Computed values

rutile-type ZrO2 (P42/mnm) / DFT-LDA / volume of the unit cell: 73.71 Å³ / number of formula units Z: 2 / volume per atom: 12.29 Å³
Ba2SiSSe3 (P21/m) / GGA-PBEsol / volume of the unit cell: 400.5 Å³ / number of atoms in the cell: 14 / volume per atom: 28.61 Å³
tetragonal ZnNi2AuN (P4/mmm) / r2SCAN+rVV10 / volume of the unit cell (5 atoms): 57.98 Å³
rhombohedral In2Al3AsP4 (R3m) / DFT-LDA / volume of the unit cell (hexagonal axes): 670.4 Å³ / number of atoms in the cell: 30
monoclinic Ca3ZnAlAs4 (C2) / r²SCAN / volume of the unit cell: 861.1 Å³ / number of atoms in the cell: 36
GaAlAsP (Pmm2) / r2SCAN+rVV10 / volume of the unit cell: 85.64 Å³ / number of atoms in the cell: 4 / volume per atom: 21.41 Å³
ScHfTaO6 (P-31c) / SevenNet-0 (machine-learned potential) / volume of the unit cell: 221.6 Å³ / number of atoms in the cell: 18
orthorhombic AgNiPS4 (Pnma) / r2SCAN+rVV10 / volume of the unit cell (Z = 4): 517.2 Å³ / volume per atom: 18.47 Å³
tetragonal HfCdBi (P4/nmm) / r²SCAN / volume of the unit cell: 148.6 Å³ / number of formula units Z: 2
cubic MoRuSi (F-43m) / r²SCAN / volume of the unit cell (Z = 4): 193.5 Å³
cubic Ta3W5 (Im-3m) / r²SCAN / volume of the unit cell (16 atoms): 264.4 Å³
tetragonal InBi (P4/nmm) / rVV10 / volume of the unit cell (4 atoms): 127.1 Å³
antifluorite Rb2Se (Fm-3m) / GGA-PBEsol / volume of the unit cell (Z = 4): 502.1 Å³
WC-type ZrTe / DFT-LDA / volume of the unit cell (Z = 1): 46.22 Å³ / volume per atom: 23.11 Å³
V5GaC2 (Immm) / r2SCANh / volume of the unit cell: 179.2 Å³ / number of atoms in the cell: 16
tetragonal Cs4TlI4Cl (I4) / r²SCAN / volume of the unit cell: 1071 Å³ / number of atoms in the cell: 20
orthorhombic Ag3Au5Ga6 (Amm2) / MACE-MPA-0 (machine-learned potential) (remark: doubtful: it relaxed to a cell whose proportions differ from the given one's by over 8%) / volume of the unit cell: 508.5 Å³ / number of formula units Z: 2
monoclinic Ca2Lu3ScO8 (Cm) / GGA-PBEsol / volume of the unit cell (28 atoms): 357.4 Å³ / volume per atom: 12.76 Å³
orthorhombic WMn2B (Cmcm) / r²SCAN / volume of the unit cell: 173.1 Å³ / number of atoms in the cell: 16 / volume per atom: 10.82 Å³
rhombohedral Mg6Al2B6O5 (R-3m) / GGA-PBE / volume of the unit cell (hexagonal axes): 539.8 Å³ / number of atoms in the cell: 57
cubic RhAsS (P213) / GGA-PBEsol / volume of the unit cell: 191.1 Å³ / number of atoms in the cell: 12 / volume per atom: 15.92 Å³
rock-salt HgTe (Fm-3m) / r²SCAN / volume of the unit cell: 226.7 Å³ / number of formula units Z: 4
MgZr2O5 (C2/c) / r²SCAN / volume of the unit cell: 382.1 Å³ / number of formula units Z: 4
K3As (Fm-3m) / PET-OMat-S (machine-learned potential) / volume of the unit cell: 549.8 Å³ / number of formula units Z: 4
orthorhombic Au12InSb3 (Fmm2) / PET-OMat-S (machine-learned potential) (remark: doubtful: it relaxed to a cell whose proportions differ from the given one's by over 8%) / volume of the unit cell: 1269 Å³ / number of formula units Z: 4 / volume per atom: 19.84 Å³
MgMn2Sb2 (P42/nmc) / r2SCAN+rVV10 / volume of the unit cell (10 atoms): 265.2 Å³
tetragonal Pd5Ag2Te (I4mm) / HSE / volume of the unit cell (16 atoms): 265.7 Å³ / volume per atom: 16.61 Å³
orthorhombic MgCdZn3Te5 (Imm2) / DFT-LDA / volume of the unit cell: 586.1 Å³ / number of formula units Z: 2
CsLiZrF6 (P312) / PET-MAD-S 1.6 (machine-learned potential) / volume of the unit cell: 166.5 Å³ / number of atoms in the cell: 9
orthorhombic AuCuSn2 (Pnnm) / PBE+D3(BJ) / volume of the unit cell: 168.3 Å³ / number of atoms in the cell: 8 / volume per atom: 21.04 Å³
tetragonal Ba3NiP2O (P4/mmm) / GGA-PBE / volume of the unit cell: 208.2 Å³ / number of atoms in the cell: 7
Pb5Si2C (P3m1) / DFT-LDA / volume of the unit cell: 201.6 Å³ / number of formula units Z: 1